DFT results

* Ba6NiPtAu2 (space group R3): r²SCAN formation energy relative to the convex hull 93 meV/atom, energy of cohesion 3.41 eV/atom, density of states at the Fermi energy 0.46 per eV per atom, band-structure Sommerfeld coefficient γ_band 10.8 mJ/(mol K²), density 5.96 g cm⁻³, formation energy per atom including spin-orbit coupling -0.447 eV/atom
* B1 rubidium chloride (RbCl): r2SCAN+rVV10 phonon contribution to the entropy (T = 50 K) 17.4 J/(mol K), phonon contribution to the entropy (T = 100 K) 42.0 J/(mol K), phonon contribution to the entropy (T = 200 K) 73.4 J/(mol K), phonon contribution to the entropy (T = 298 K) 92.6 J/(mol K), phonon contribution to the entropy (T = 600 K) 127.2 J/(mol K), phonon contribution to the entropy (T = 1000 K) 152.6 J/(mol K); vs experiment: standard entropy = 95 J/(mol K) (298 K)
* K2Sb4O11 (space group C2/m): r²SCAN isochoric heat capacity C_V at T = 50 K 70 J/(mol K), isochoric heat capacity C_V at T = 100 K 144 J/(mol K), isochoric heat capacity C_V at T = 200 K 253 J/(mol K), isochoric heat capacity C_V at T = 298 K 318 J/(mol K), isochoric heat capacity C_V at T = 600 K 389 J/(mol K), isochoric heat capacity C_V at T = 1000 K 411 J/(mol K)
* Pt2AlCrO8 (space group Immm): r²SCAN formation energy relative to the convex hull 18 meV/atom, energy of cohesion 4.97 eV/atom, density of states at the Fermi energy 0.31 per eV per atom, band-structure Sommerfeld coefficient γ_band 8.6 mJ/(mol K²), density 8.27 g cm⁻³, formation energy per atom including spin-orbit coupling -1.560 eV/atom
* YNi8In3 (space group R3m): r²SCAN formation energy relative to the convex hull 66 meV/atom, energy of cohesion 4.24 eV/atom, density of states at the Fermi energy 0.79 per eV per atom, band-structure Sommerfeld coefficient γ_band 22.3 mJ/(mol K²), density 8.96 g cm⁻³
* PdSnBiSb (space group Pm), on the lattice of NiSnBiSb: PBEsol+DMFT Sommerfeld coefficient γ 4.580 mJ/(mol K²)
* Nb2V4Co3C3 (space group C2/c): r²SCAN formation energy relative to the convex hull 46 meV/atom, energy of cohesion 6.11 eV/atom, density of states at the Fermi energy 0.56 per eV per atom, band-structure Sommerfeld coefficient γ_band 15.8 mJ/(mol K²), density 7.27 g cm⁻³
* TaMnB (space group Pmma): r²SCAN formation energy relative to the convex hull 37 meV/atom, energy of cohesion 6.35 eV/atom, density of states at the Fermi energy 0.30 per eV per atom, band-structure Sommerfeld coefficient γ_band 2.13 mJ/(mol K²), density 12.44 g cm⁻³, formation energy per atom including spin-orbit coupling -0.556 eV/atom
* V5Ni4P4 (space group I4/m): r²SCAN formation energy relative to the convex hull 0.0 meV/atom, energy of cohesion 5.08 eV/atom, density of states at the Fermi energy 0.58 per eV per atom, band-structure Sommerfeld coefficient γ_band 17.8 mJ/(mol K²), density 6.74 g cm⁻³
* yttrium oxyfluoride (YOF) (space group C2/c): r2SCAN, harmonic upper-to-lower edge frequency ratio of the lowest phonon band gap (r2SCAN, 1 if no gap) 1, r2SCAN zero-point vibrational energy 55.4 meV/atom, r2SCAN phonon entropy S_ph(298 K) 65.1 J/(mol K)
* V4CN (space group P-3m1): PBEsol+DMFT Sommerfeld coefficient γ 10.728 mJ/(mol K²)
* Sr3AuZn (space group Pmmn): r²SCAN formation energy relative to the convex hull 57 meV/atom, energy of cohesion 2.43 eV/atom, density of states at the Fermi energy 0.75 per eV per atom, band-structure Sommerfeld coefficient γ_band 8.80 mJ/(mol K²), density 4.81 g cm⁻³, formation energy per atom including spin-orbit coupling -0.382 eV/atom
* Ca3AgGa2 (space group Cmmm): r²SCAN formation energy relative to the convex hull 46 meV/atom, energy of cohesion 2.88 eV/atom, density of states at the Fermi energy 0.53 per eV per atom, band-structure Sommerfeld coefficient γ_band 7.50 mJ/(mol K²), density 4.15 g cm⁻³
* DyNiZn (space group Pnma), double counting: fixed, bands: pbesol, kelvin: 600: PBEsol+DMFT at 600 K with a fixed double counting (remark: 4f levels left out) relative DMFT spectral weight of the magnetic ions at the poorer gap edge (taken as 0 for no gap or a gap set by a wide band) 0.00 %, electronic heat capacity coefficient by DMFT 4.47 mJ/(mol K²)
* NiAl2 (space group P-3m1): PBEsol+DMFT Sommerfeld coefficient γ 3.027 mJ/(mol K²)
* a-B0.57N0.38H0.05 (ρ = 3.420 g/cm³): r2SCAN+rVV10 (remark: a learned potential made the glass; the glass is under strong stress) phonon entropy S_ph (T = 300 K) 0.494 k_B per atom, energy of zero-point motion 166 meV/atom
* CeNi2B2C (space group I4/mmm): r²SCAN formation energy relative to the convex hull 0.0 meV/atom, energy of cohesion 6.06 eV/atom, density of states at the Fermi energy 0.68 per eV per atom, band-structure Sommerfeld coefficient γ_band 9.60 mJ/(mol K²), density 7.25 g cm⁻³; vs experiment: Sommerfeld coefficient = 28.02 mJ/(mol K²) (fit from 0.2 to 1 K)
* Ca6CuZn5 (space group Cmmm): r²SCAN formation energy relative to the convex hull 45 meV/atom, energy of cohesion 2.16 eV/atom, density of states at the Fermi energy 0.62 per eV per atom, band-structure Sommerfeld coefficient γ_band 17.4 mJ/(mol K²), density 3.64 g cm⁻³
* ScGeTaO6 (space group P42nm): r²SCAN isochoric heat capacity C_V at T = 50 K 17.1 J/(mol K), isochoric heat capacity C_V at T = 100 K 55.8 J/(mol K), isochoric heat capacity C_V at T = 200 K 125.1 J/(mol K), isochoric heat capacity C_V at T = 298 K 164.7 J/(mol K), isochoric heat capacity C_V at T = 600 K 205.2 J/(mol K), isochoric heat capacity C_V at T = 1000 K 216.9 J/(mol K)
* SrNiGe3 (space group Fmm2): PBEsol+DMFT Sommerfeld coefficient γ 4.135 mJ/(mol K²)
* BaCaAl4O8 (space group Imm2): r²SCAN isochoric heat capacity C_V at T = 50 K 36 J/(mol K), isochoric heat capacity C_V at T = 100 K 97 J/(mol K), isochoric heat capacity C_V at T = 200 K 186 J/(mol K), isochoric heat capacity C_V at T = 298 K 242 J/(mol K), isochoric heat capacity C_V at T = 600 K 312 J/(mol K), isochoric heat capacity C_V at T = 1000 K 335 J/(mol K)
* Ca2TeO5 (space group C2/c): r²SCAN isochoric heat capacity C_V at T = 50 K 18.4 J/(mol K), isochoric heat capacity C_V at T = 100 K 60.8 J/(mol K), isochoric heat capacity C_V at T = 200 K 121.6 J/(mol K), isochoric heat capacity C_V at T = 298 K 152.0 J/(mol K), isochoric heat capacity C_V at T = 600 K 184.8 J/(mol K), isochoric heat capacity C_V at T = 1000 K 193.6 J/(mol K)
* Nb2Pt3 (space group I4/mmm): PBEsol+DMFT Sommerfeld coefficient γ 7.190 mJ/(mol K²)
* MgFe4Sn6 (space group I-42m): r²SCAN formation energy relative to the convex hull 172 meV/atom, energy of cohesion 3.49 eV/atom, density of states at the Fermi energy 0.42 per eV per atom, band-structure Sommerfeld coefficient γ_band 10.9 mJ/(mol K²), density 7.31 g cm⁻³, formation energy per atom including spin-orbit coupling 0.138 eV/atom
* ScAgTe2 (space group P-421m): GGA-PBEsol lowest zone-centre optic mode frequency (negative when imaginary) 45.86 cm⁻¹, mean coefficient of linear thermal expansion at T = 300 K 14.93 ppm/K, in-plane (⊥ c) coefficient of linear thermal expansion at 300 K 32.51 ppm/K, c-axis coefficient of thermal expansion (CTE) at 300 K -20.23 ppm/K, average Grüneisen parameter at 300 K 1.533, heat capacity C_p at 300 K 98.64 J/(mol K)
* Y2PtCu (space group Pmc21): r²SCAN formation energy relative to the convex hull 0.0 meV/atom, energy of cohesion 5.29 eV/atom, density of states at the Fermi energy 0.59 per eV per atom, band-structure Sommerfeld coefficient γ_band 5.60 mJ/(mol K²), density 8.29 g cm⁻³, formation energy per atom including spin-orbit coupling -0.823 eV/atom
* Cu4MnTe4 (space group I-42m): r²SCAN formation energy relative to the convex hull 19 meV/atom, energy of cohesion 3.28 eV/atom, density of states at the Fermi energy 0.47 per eV per atom, band-structure Sommerfeld coefficient γ_band 9.99 mJ/(mol K²), density 6.47 g cm⁻³, formation energy per atom including spin-orbit coupling -0.178 eV/atom
* CoNiHg2 (space group P4/mmm): PBEsol+DMFT (remark: not the ground state) Sommerfeld coefficient γ 47.40 mJ/(mol K²)
* Ti6AuSb2 (space group P-62m): r²SCAN formation energy relative to the convex hull 56 meV/atom, energy of cohesion 4.53 eV/atom, density of states at the Fermi energy 0.74 per eV per atom, band-structure Sommerfeld coefficient γ_band 15.75 mJ/(mol K²), density 7.31 g cm⁻³, formation energy per atom including spin-orbit coupling -0.474 eV/atom
* aluminum sulfide (Al2S3) (space group R-3c): r²SCAN phonon contribution to the entropy (T = 50 K) 3.0 J/(mol K), phonon contribution to the entropy (T = 100 K) 20.0 J/(mol K), phonon contribution to the entropy (T = 200 K) 66.5 J/(mol K), phonon contribution to the entropy (T = 298 K) 106.0 J/(mol K), phonon contribution to the entropy (T = 600 K) 186.0 J/(mol K), phonon contribution to the entropy (T = 1000 K) 248.0 J/(mol K); vs experiment: Al2S3 (P61): standard entropy = 116.85 J/(mol K) (298 K)
* pseudocubic Si3P4 (space group P-43m): r²SCAN lowest zone-centre optic mode frequency (negative when imaginary) 163.6 cm⁻¹, mean coefficient of linear thermal expansion at T = 300 K 4.247 ppm/K, average Grüneisen parameter at 300 K 0.563, heat capacity C_p at 300 K 142.10 J/(mol K), 298.15 K entropy 139.72 J/(mol K)
* FePtCu (space group Imm2): r²SCAN formation energy relative to the convex hull 24 meV/atom, energy of cohesion 4.96 eV/atom, density of states at the Fermi energy 0.48 per eV per atom, band-structure Sommerfeld coefficient γ_band 3.42 mJ/(mol K²), density 13.24 g cm⁻³, formation energy per atom including spin-orbit coupling -0.198 eV/atom